## Al2Pd4LaCa (P-6m2, No. 187)
r²SCAN results
ratio of absorption cross-section to particle volume for a small sphere suspended in water at wavelengths of 400 to 700 nm: 27 μm²/μm³
ratio of absorption cross-section to particle volume for a small sphere suspended in water at wavelengths of 700 to 1350 nm: 5.5 μm²/μm³

## Mn2MgF6 (P42/mnm, No. 136)
r²SCAN+U results
hull distance: 6 meV/atom
density: 3.70 g/cc

## CrB-type AlHf
PBEsol + spin-orbit coupling results
Tc assuming an effective Coulomb repulsion μ* of 0.10: 0.95 K
Tc assuming an effective Coulomb repulsion μ* of 0.16: 0.21 K

## ZnBa2O3 (C2/c, No. 15), oxygen vacancy defect (VO), Wyckoff site 4e at 0, 0.0, 0.25, growth conditions giving the lowest defect formation energy
r²SCAN with HSE06 band edges results
remark: further charges may be stable
formation energy (EF = Eg/2): 0.95 eV

## AlRhRuV (F-43m, No. 216)
r²SCAN results
V 3d electron count per atom (filled states): 3.7
occupied V 3d band center relative to the Fermi level: -2.68 eV
Ru 4d electron count per atom (filled states): 7.5
occupied Ru 4d band center relative to the Fermi level: -3.21 eV
Rh 4d electron count per atom (filled states): 8.3
occupied Rh 4d band center relative to the Fermi level: -3.80 eV

## MgNa2SiO4 (Pc, No. 7)
r²SCAN+rVV10 results
total magnetic moment per atom: 0.00 Bohr magnetons per atom

## Ta2ZrVGe2 (I4mm, No. 107)
DFT-LDA results
density of states within about 0.2 eV of the Fermi energy: 0.583 states/eV per atom

## Zn2La3Sb3O14 (R-3m, No. 166)
r²SCAN results
average Bader charge of La: 2.19 e
average Bader charge of Zn: 1.38 e
average Bader charge of Sb: 3.08 e
average Bader charge of O: -1.33 e

## Na2Sn(OH)6 (R-3)
r²SCAN+rVV10 results
heat of formation: -1.46 eV per atom

## Ga4AgIn3S8 (P4/m, No. 83)
GGA-PBEsol results
average volume per atom: 21.6 Å3/atom

## TlMgCl3 (Pnma)
r²SCAN+rVV10 results
heat of formation: -1.85 eV per atom

## pyrochlore Y2Ge2O7 (Fd-3m), Y vacancy, in the growth that favours it most
r²SCAN with HSE06 band edges results
formation energy in the +3 charge state with the Fermi level at the valence band maximum: 3.60 eV
formation energy in the 0 charge state with the Fermi level at the valence band maximum: 6.03 eV
formation energy in the -2 charge state with the Fermi level at the valence band maximum: 8.02 eV
formation energy in the -3 charge state with the Fermi level at the valence band maximum: 9.76 eV